We ran DFT (LDA) on barium strontium oxide (Ba₇SrO₈) in P6̄m2 (remark: doubtful: it includes the strain energy of another functional's geometry) and found that its alloy formation enthalpy from the P63/mmc parent compounds BaO and SrO is 12.38 meV/atom.